{"formula": "PtPd3P", "sg": "C2/m", "case": "+2% biaxial strain in the (001) plane", "xc": "DFT (PBEsol)", "density of states within about 0.2 eV of the Fermi level [states/eV per atom]": 0.448, "energy relative to the unstrained cell [meV/atom]": 11.88, "mean in-plane stress, positive in tension [GPa]": 6.395}
{"formula": "MoRu7", "sg": "P-6m2, No. 187", "case": "dilute-limit Mn incorporation", "xc": "r2SCAN meta-GGA", "remark": "it replaces Ru; with a chemical potential of -0.02 eV for the replaced atom", "heat of solution from its element [eV]": 0.14}
{"formula": "caesium hydrogen sulfate (CsHSO4)", "sg": "P21/m, No. 11", "xc": "HSE06 hybrid DFT", "computed least direct gap [eV]": 7.58, "computed band gap with spin-orbit coupling [eV]": 7.58}
{"formula": "RhSb on diamond(110)", "xc": "r2SCAN meta-GGA", "interface energy [J/m²]": 4.42}
{"formula": "Ti3GaC2 MAX phase", "case": "at 600 K", "xc": "r2SCAN meta-GGA", "median free path (heat carriers) [nm]": 14, "median speed (heat carriers) [km/s]": 3.9, "median lifetime (heat carriers) [ps]": 3.6}
{"formula": "Th2Ru6C5", "sg": "P4/mbm, No. 127", "xc": "r2SCAN meta-GGA", "states at Fermi level with spin-orbit coupling [per eV per atom]": 0.51}
{"formula": "Ca2RhPt3Ge4", "sg": "P-4m2, No. 115", "xc": "r2SCAN meta-GGA", "field gradient Vzz (Ca) [×10²¹ V/m²]": 1.09, "field gradient's asymmetry (Ca)": 0.07, "quadrupole coupling size (Ca) [MHz]": 1.07, "highest NQR line (Ca) [MHz]": 0.230, "field gradient's asymmetry (Rh)": 0.00}
{"formula": "Gd3Mg2Sb3O14", "sg": "R-3m, No. 166", "xc": "r2SCAN meta-GGA", "energy above hull [meV/atom]": 0.0, "cohesive energy [eV/atom]": 5.53, "density [g/cm³]": 6.78, "formation energy with spin-orbit coupling [eV/atom]": -2.667}